DFT results

compound	space group	theory	onset of opposite-spin states below the top of the valence band [eV]	width of the fully spin-polarized energy window above the CBM [eV]
Fe3Mg3O16P4	P1	r2SCAN+U	0.22	0.01
Ag3MoCl7 (silver molybdenum chloride)	Cm	r2SCAN+U+rVV10	0.13	2.02
Cu3O11V2	C2/m	r2SCAN meta-GGA	0.00	0.01
AgRhF5 (silver rhodium fluoride)	C2/c	r2SCAN meta-GGA	0.28	0.81
CrTiMoO6 (chromium titanium molybdenum oxide)	P42nm	r2SCAN+U	0.78	0.73
Li2Y2PaS6 (lithium yttrium protactinium sulfide)	C2/m	r2SCAN meta-GGA	2.13	0.11
Fr2NaMo3F12 (francium sodium molybdenum fluoride)	R-3m	r2SCAN+U	3.05	0.08
RbTl2F8 (rubidium thallium fluoride)	C2/m	r2SCAN meta-GGA	0.04	1.59
MgO5SiV	Cc	r2SCAN+U	1.40	0.79
B12EuH12	P31c	r2SCAN meta-GGA	3.62	0.26
Li3Y2NpSe6	C2/m	r2SCAN meta-GGA	1.09	0.20
MgO6TeV	P-31c	r2SCAN meta-GGA	1.51	0.41
NiMn2SnO6 (nickel manganese tin oxide)	P1	r2SCAN+U	1.23	1.84
Ca2CuF6	Cmce	r2SCAN+U	0.19	2.70
F11OV4	P1	r2SCAN+U	2.94	1.15
CrF6H8N2	P-3m1	r2SCAN+U+rVV10	1.59	1.50